Calculated properties

r2SCAN predicts that Mo₂AlB₂(100) surface (P4/mbm) has a surface energy γ of 2.95 J m-2. r2SCAN predicts that the (01-15) surface of LiWO3 (R3c) has a surface energy γ of 1.33 J m-2. r2SCAN predicts that LuCr₂Zn₄(001) surface (I4/mmm) has a surface energy γ of 1.66 J m-2. r2SCAN predicts that the (100) surface of Ho2In3 (P4/m) has a surface energy γ of 1.01 J m-2. r2SCAN+rVV10 predicts that NF₃(011) surface (P-1) has a surface energy γ of 0.09 J m-2. HSE06 predicts that InSnSb(11-20) surface (P6₃mc) (t_film = 6.4 Å) (remark: doubtful: it includes the strain energy of another functional's geometry) has a surface energy γ of 0.26 J m-2. r2SCAN+rVV10 gives Bi₂Mo₃Te₃(100) surface (P2₁/m) a surface energy γ of 0.20 J m-2. r2SCAN gives CrSi₂(111) surface (Fddd) (non-spin-polarized) (remark: may be polar) a surface energy γ of 2.20 J m-2. r2SCAN predicts that beta-Y₂Si₂O₇(111) surface has a surface energy γ of 1.34 J m-2. r2SCAN gives HoCu₄Cd(110) surface (F-43m) (half a plane of Cu termination above HoCu₂Cd) a surface energy γ of 1.62 J m-2. r2SCAN gives Ni₄Ge₃Si(100) surface (P2₁/m) (half a plane of Ni termination above Ni) a surface energy γ of 1.92 J m-2. r2SCAN predicts that SrY₄O₆(110) surface (Cmcm) (remark: perhaps lowered by a distortion) has a surface energy γ of 0.80 J m-2. r2SCAN+rVV10 gives Sn₂Se₃S(10-1) surface (P-1) (2 Se (out of Sn₂Se₃) termination above Sn₂Se (out of Sn₂Se₃) and S) a surface energy γ of 0.36 J m-2. MACE-MPA-0 (machine-learned potential) predicts that marcasite-type OsTe₂(010) surface (t_film = 6.4 Å) has a surface energy γ of 0.73 J m-2. HSE06 predicts that Ca₆NiAs₂(10-10) surface (P-62m) (t_film = 13.6 Å) (remark: doubtful: it includes the strain energy of another functional's geometry) has a surface energy γ of 0.41 J m-2. HSE12 gives the (110) surface of WMo9 (P4/mmm) (6.6 Å film) (remark: doubtful: it includes the strain energy of another functional's geometry) a surface energy γ of 3.53 J m-2.